DFT results

Task: estimate the r2SCAN result for IrMgLa2O6 (010) (space group P21/c, monoclinic) (2 O termination above La).
Answer: γ_surf 1.48 J/m²

Task: estimate the GAM result for Cd5FeZr6 (space group Immm, orthorhombic).
Answer: DOS within ~0.4 eV of E_F 0.801 states/eV per atom

Task: estimate the PET-MAD, on structures that it relaxed and DFT didn't result for Zn2Zr4N (111) (space group Fd-3m, cubic) (remark: on the Zr side of (111), next to Zr).
Answer: dissociation barrier of adsorbed H2 (MLIP, on MLIP-relaxed structures) 0.08 eV, transition-state energy for H2 dissociation (MLIP energies and geometries) -0.36 eV and H2 dissociation final-state energy E_FS (adjacent fragments, ML potential energies and geometries) -2.54 eV

Task: estimate the r2SCAN result for Li7CN2 (space group P4/mmm).
Answer: volumetric mass density 0.87 g cm⁻³, energy relative to competing phases 149 meV per atom, crystal binding energy relative to isolated atoms 3.06 eV/atom and DOS(E_F) 0.16 per eV per atom